DFT results

formula	symmetry	method	result
Sr2Ir3Al9	Cmcm	r²SCAN	average Bader charge of Sr 1.26 e; average Bader charge of Ir -4.78 e; average Bader charge of Al 1.31 e
SmPS	Pnma	r²SCAN	average Bader charge of Sm 1.86 e; average Bader charge of P -0.56 e; average Bader charge of S -1.30 e
Cr2NiRh5	I4/mmm	r²SCAN	average Bader charge of Cr 0.99 e; average Bader charge of Ni 0.02 e; average Bader charge of Rh -0.40 e
CaIn2Bi2	I4/mmm	r2SCAN+rVV10	average Bader charge of Ca 1.39 e; average Bader charge of In 0.13 e; average Bader charge of Bi -0.83 e
Ba2PtHfO6	Fm-3m	r²SCAN	average Bader charge of Ba 1.58 e; average Bader charge of Pt 1.65 e; average Bader charge of Hf 2.64 e; average Bader charge of O -1.24 e
Sr2NiCuAl4	Amm2	r²SCAN	average Bader charge of Sr 1.31 e; average Bader charge of Ni -2.83 e; average Bader charge of Cu -2.32 e; average Bader charge of Al 0.64 e
C15H13ClI2N2O3	P-1	r2SCAN+rVV10	average Bader charge of C 0.19 e; average Bader charge of H 0.19 e; average Bader charge of O -1.21 e; average Bader charge of N -0.85 e; average Bader charge of I 0.14 e; average Bader charge of Cl -0.26 e
Ni2CuZn6	P-3m1	r²SCAN	average Bader charge of Ni -0.33 e; average Bader charge of Cu -0.14 e; average Bader charge of Zn 0.13 e
Ag2Sb3Te3Se2	I4/mmm	r2SCAN+rVV10	average Bader charge of Ag 0.34 e; average Bader charge of Sb 0.55 e; average Bader charge of Te -0.36 e; average Bader charge of Se -0.63 e
CoAuF5	C2/c	r2SCAN+U	average Bader charge of Co 1.62 e; average Bader charge of Au 1.55 e; average Bader charge of F -0.64 e
Ni3Ti(PO4)4	Pm	r2SCAN+U	average Bader charge of Ni 1.51 e; average Bader charge of Ti 2.45 e; average Bader charge of P 3.87 e; average Bader charge of O -1.40 e
CePuCl6	P-6	r2SCAN+U	average Bader charge of Ce 2.12 e; average Bader charge of Pu 2.10 e; average Bader charge of Cl -0.70 e
Ni3Zn4	P63/m	r²SCAN	average Bader charge of Ni -0.22 e; average Bader charge of Zn 0.16 e
Sr5Ca4Mg2	Pbam	r²SCAN	average Bader charge of Sr 0.92 e; average Bader charge of Ca -0.19 e; average Bader charge of Mg -1.93 e
PdPtSi2	P21/m	r²SCAN	average Bader charge of Pd -0.56 e; average Bader charge of Pt -1.25 e; average Bader charge of Si 0.90 e
MgPo2	Pa-3	r2SCAN+rVV10	average Bader charge of Mg 1.59 e; average Bader charge of Po -0.79 e
KLiCuI3	P21/m	r2SCAN+rVV10	average Bader charge of K 0.82 e; average Bader charge of Li 0.91 e; average Bader charge of Cu 0.34 e; average Bader charge of I -0.69 e
CsC2N7O6	P-1	r²SCAN	average Bader charge of Cs 0.93 e; average Bader charge of C 0.84 e; average Bader charge of N -0.01 e; average Bader charge of O -0.43 e
DyIBr2	C2/m	r2SCAN+rVV10	average Bader charge of Dy 1.98 e; average Bader charge of I -0.62 e; average Bader charge of Br -0.68 e
PbThCl14	P1	r2SCAN+rVV10	average Bader charge of Pb 1.70 e; average Bader charge of Th 2.60 e; average Bader charge of Cl -0.31 e
Ag4AuSb	Pm	r²SCAN	average Bader charge of Ag 0.08 e; average Bader charge of Au -0.33 e; average Bader charge of Sb -0.01 e
La8Rh5Ir	I-4	r²SCAN	average Bader charge of La 1.26 e; average Bader charge of Rh -1.64 e; average Bader charge of Ir -1.87 e
ScZr2Rh3	P4/mmm	r²SCAN	average Bader charge of Sc 1.58 e; average Bader charge of Zr 1.58 e; average Bader charge of Rh -1.58 e
Nb2Co3Ni3	Pmmm	r²SCAN	average Bader charge of Nb 1.23 e; average Bader charge of Co -0.38 e; average Bader charge of Ni -0.44 e